KLaCo2O5 (P4/mmm) | r2SCAN+U | computed energy band gap 0.94 eV
CaMgZr2N4 (R-3m, no. 166) | r2SCAN | electronic dielectric constant 8.11 | frequency of the lowest Γ-point optical mode 84 1/cm | wavenumber of the highest vibrational mode at the Brillouin zone center with TO–LO splitting 649 1/cm | lowest polar transverse optical phonon frequency ω_TO 149 1/cm | zero-frequency birefringence 3.46